Simulation summary

AlAs$_7$Ga$_7$P in Cm, No. 8; GFN1-xTB (tight binding); unit cell volume 751.9 Å³; number of formula units Z 2
Ba16CuHf3O24 in P-1; r2SCAN0; volume of the conventional unit cell 785.8 Å³; number of atoms in the cell 44